formula, symmetry, system, functional, result
MgPtIn, "F4̄3m, No. 216", "wavelength: 633, thickness: 10", DFT (PBEsol), "CIELAB yellow-blue coordinate b* 18; chroma √(a*² + b*²) 18; solar-weighted absorptance of a planar surface 25 %; T_vis (daylight, 10 nm thick film) 43 %; spectral width of the hyperbolic region 0.00 eV; difference in reflectivity between polarization directions at a wavelength of 633 nm 0 points"
ScAuGe, "P6₃mc, No. 186", "wavelength: 633, thickness: 10", DFT (PBEsol), "CIELAB yellow-blue coordinate b* 0.00; chroma √(a*² + b*²) 2; solar-weighted absorptance of a planar surface 47 %; T_vis (daylight, 10 nm thick film) 15 %; spectral width of the hyperbolic region 0.00 eV; difference in reflectivity between polarization directions at a wavelength of 633 nm 11 points"
Li19Nb3Rh2Te5, P4mm, "wavelength: 633, thickness: 10", r2SCAN meta-GGA, "CIELAB yellow-blue coordinate b* -2; chroma √(a*² + b*²) 3; solar-weighted absorptance of a planar surface 56 %; T_vis (daylight, 10 nm thick film) 66 %; spectral width of the hyperbolic region 0.00 eV; difference in reflectivity between polarization directions at a wavelength of 633 nm 11 points"
Li₂Sb, "P6̄2m, No. 189", "wavelength: 555, thickness: 10", DFT (PBEsol), CIELAB yellow-blue coordinate b* 7; chroma √(a*² + b*²) 8; solar-weighted absorptance of a planar surface 53 %; difference in reflectivity between polarization directions at a wavelength of 555 nm 35 points
MgPtSi, "F4̄3m, No. 216", "wavelength: 633, thickness: 10", DFT (PBEsol), "CIELAB yellow-blue coordinate b* 40; chroma √(a*² + b*²) 40; solar-weighted absorptance of a planar surface 24 %; T_vis (daylight, 10 nm thick film) 62 %; spectral width of the hyperbolic region 0.00 eV; difference in reflectivity between polarization directions at a wavelength of 633 nm 0 points"